DFT results

When BaAl<sub>2</sub>ZrO<sub>6</sub> (P2<sub>1</sub>/c) is calculated with MACE-MPA-0 (machine-learned potential), the unit cell volume (Z = 2) is 285.1 Å³. We ran DFT (PBE) on Na2Sr6BiSbO12 (R-3) and found that its unit cell volume (hexagonal axes) is 1017 Å³ and its number of atoms in the cell is 66. When Y5Sb4Se (I4/mmm) is calculated with r²SCAN+rVV10, the unit cell volume is 568.8 Å³ and the number of atoms in the cell is 20. We ran rev-vdW-DF2 on ReTe2 (P-3m1) and found that its unit cell volume is 75.92 Å³ and its number of formula units Z is 1. When LiZn<sub>2</sub>AlO<sub>4</sub> (I-42m) is calculated with MACE-MPA-0 (machine-learned potential), the unit cell volume (Z = 2) is 183.2 Å³ and the volume per atom is 11.45 Å³. We ran r²SCAN+U+rVV10 on PdCrCl<sub>6</sub> (C2) and found that its unit cell volume is 363.0 Å³ and its number of atoms in the cell is 16. We ran N12 on SrPb5Te6 (P-31m) and found that its unit cell volume is 420.9 Å³, its number of atoms in the cell is 12 and its volume per atom is 35.07 Å³. We ran rVV10 on palladium diselenide (PdSe<sub>2</sub>) (Pnnm) and found that its unit cell volume (6 atoms) is 130.8 Å³ and its volume per atom is 21.80 Å³. When LiCaPr5C2Br10 (Cm) is calculated with r2SCAN meta-GGA, the unit cell volume (38 atoms) is 1118 Å³. When barium zinc oxysulfide (BaZnOS) (Cmcm) is calculated with PBE0, the unit cell volume (16 atoms) is 313.0 Å³ and the volume per atom is 19.56 Å³. We ran MACE-MPA-0 (machine-learned potential) on Ti2PdAuGa4 (Amm2) (remark: doubtful: it relaxed to a cell whose proportions differ from the given one's by over 8%) and found that its unit cell volume (16 atoms) is 261.4 Å³. We ran r2SCAN meta-GGA on Zr<sub>6</sub>AlAs<sub>2</sub> (P-62m) and found that its unit cell volume is 183.4 Å³, its number of formula units Z is 1 and its volume per atom is 20.38 Å³. When Ag<sub>6</sub>CdGa (P4/mmm) is calculated with PET-MAD-S 1.6 (machine-learned potential), the unit cell volume (8 atoms) is 140.1 Å³. When Cs<sub>2</sub>ZrBr<sub>5</sub>Cl (Cm) is calculated with r2SCAN meta-GGA, the unit cell volume is 643.5 Å³ and the number of atoms in the cell is 18. We ran SevenNet-0 (machine-learned potential) on Zn<sub>4</sub>HfSiO<sub>8</sub> (I-4) and found that its unit cell volume is 362.9 Å³ and its number of formula units Z is 2. We ran r2SCAN meta-GGA on CuCoSnS4 (Imma) and found that its unit cell volume is 499.0 Å³ and its number of formula units Z is 4. When InGeSe<sub>3</sub> (P-31m) is calculated with r2SCAN meta-GGA, the unit cell volume (10 atoms) is 268.9 Å³. When Cs<sub>3</sub>Zn<sub>4</sub>Sb<sub>5</sub>O<sub>18</sub> (C2/m) is calculated with r²SCAN+rVV10, the unit cell volume is 1865 Å³, the number of atoms in the cell is 120 and the volume per atom is 15.54 Å³. When Co5Ru11 (P4/mmm) is calculated with r2SCAN meta-GGA, the unit cell volume (16 atoms) is 202.7 Å³. When geikielite (MgTiO3) (R-3) is calculated with PET-OMat-S+D3(BJ) (machine-learned potential), the unit cell volume (hexagonal axes, Z = 6) is 308.8 Å³ and the volume per atom is 10.29 Å³. When MoAl<sub>12</sub> (Im-3) is calculated with revTPSS, the unit cell volume is 426.4 Å³ and the number of formula units Z is 2. We ran r²SCAN+rVV10 on Sn<sub>5</sub>Se<sub>9</sub> (R-3m) and found that its unit cell volume (hexagonal axes) is 2291 Å³ and its number of formula units Z is 6. We ran r²SCAN+rVV10 on Cs2NaYCl6 (Fm-3m) and found that its unit cell volume is 1205 Å³, its number of atoms in the cell is 40 and its volume per atom is 30.12 Å³. When Ca4Rh2NiPdZn2 (Cm) is calculated with SOGGA11, the unit cell volume (20 atoms) is 438.7 Å³.